La8P3NTe4 (R-3m) was studied in r²SCAN+rVV10, where its reflectivity (450 nm) equals 26 %, its reflectivity (550 nm) equals 27 %, its reflectivity (633 nm) equals 21 % and its reflectivity (650 nm) equals 20 %. Dy2ReB6 (Pbam) was studied in r2SCAN meta-GGA, where its modulus of rigidity (G) equals 195 GPa, its Young's modulus (Y) equals 449 GPa, its Poisson's ratio equals 0.15, its density equals 9.85 g/cm³, its bulk modulus B equals 216 GPa and its universal anisotropy index A^U equals 0.05. Within r2SCAN meta-GGA, LaY2Mg3Ir2Pd (Amm2) is found to have an iridium 5d occupation number per atom of 8.3, an Ir 5d-band center vs. EF (occupied states) of -2.42 eV, a palladium 4d occupation number per atom of 9.6 and a Pd 4d-band center vs. EF (occupied states) of -3.48 eV. Within GGA-PBEsol, YNi2B2C (I4/mmm) (+1.5% [001]/[100] shear strain) is found to have a D(E) averaged from about 0.2 eV below to about 0.2 eV above EF of 0.476 states/eV per atom, an E_strain of 0.465 meV/atom and a shear stress of 0.939 GPa. a film of rubidium bromide (100) (Fm-3m) on cesium lead fluoride (100) (Pm-3m) was studied in r²SCAN+rVV10, where its ideal work of separation equals 0.387 J/m2, its shortest interatomic distance across the interface equals 2.81 Å and its interface dipole equals 0.925 eV. Rb3Ac2US6 (C2/m) was studied in r²SCAN+rVV10, where its net magnetization equals 0.25 μ_B/atom. Ac6MgGe2S14 (P3) was studied in r²SCAN+rVV10, where its distance to the convex hull equals 0.0 meV/atom, its atomization energy per atom equals 5.31 eV atom⁻¹, its density equals 5.63 g/cm³ and its formation enthalpy with spin-orbit coupling equals -1.996 eV atom⁻¹. Within r2SCAN meta-GGA, AcCuO3 (Pm-3m) is found to have a CIE L* of 70, an a* coordinate in CIELAB color space of 5, a CIELAB b* of 8 and a C*ab of 10. Within HSE06 hybrid DFT, Ni2FeNbO6 (R3) is found to have a max abs(m) in Fe atomic spheres of 3.96 μ_B, a max abs(m) in Ni atomic spheres of 1.70 μ_B and a max abs(m) in O atomic spheres of 0.13 μ_B. Y2NiGeO6 (P21/c) was studied in HSE06 hybrid DFT, where its max abs(m) in Ni atomic spheres equals 1.71 μ_B. Within r²SCAN + spin-orbit coupling, Sb2SeS2 (Pnma) (remark: The undoped crystal's own electrons and holes change the coefficient by 10 μV/K or more up to 10¹⁸ per cm³ at 600 K and up to 10¹⁹ at 900 K, and the second set's often at heavier doping and lower temperature too. Those values, of which some even have their sign reversed, hang on the gap, and on giving electrons and holes the same relaxation time. r2SCAN usually makes a gap too narrow. HSE06 gives these bands a gap of 0.73 eV) is found to have a Seebeck coefficient Sa of the undoped material at 300 K of 514 μV K⁻¹, a Seebeck coefficient Sa of the undoped material at 600 K of 308 μV K⁻¹, a Seebeck coefficient Sa of the undoped material at 900 K of 200 μV K⁻¹, an intrinsic b-axis thermopower at 300 K of -11 μV K⁻¹, an intrinsic b-axis thermopower at 600 K of -93 μV K⁻¹ and an intrinsic b-axis thermopower at 900 K of -117 μV K⁻¹. Co on Ta's site in amorphous Ta2O5 was studied in HSE06 hybrid DFT (remark: this method failed its lab check; a learned potential made the glass), where its standard deviation of the (0/-1) charge transition level above the VBM across sites equals 0.56 eV, its standard deviation of the (-1/-2) charge transition level above the VBM across sites equals 0.18 eV, its standard deviation of the (-2/-3) charge transition level above the VBM across sites equals 0.20 eV and its standard deviation of the (0/-2) charge transition level above the VBM across sites equals 0.31 eV. Within r2SCAN meta-GGA, a defect pair of germanium on a lattice site and an interstitial hydrogen atom (Ge_C–H_i) in C (Fd-3m) (remark: Ge_C–H_i(0) is lower with its parts further apart) is found to have a pairing energy for Ge_C (q = 0) + H_i (q = 0) ⇌ (Ge_C–H_i) (q = 0) (energy cost of separating the pair) of -0.36 eV. Within r2SCAN meta-GGA, Sc3Te2Se (C2/m) is found to have a compression modulus of 71 GPa. SrNi2Ge2 (P4/nmm) was studied in r2SCAN meta-GGA, where its average Bader volume per Sr atom equals 17.1 Å³, its average Bader volume per Ni atom equals 15.4 Å³ and its average Bader volume per Ge atom equals 19.2 Å³. Within GGA-PBEsol, Na2HgSnSSe3 (Cm) is found to have a calculated band gap of 0.29 eV.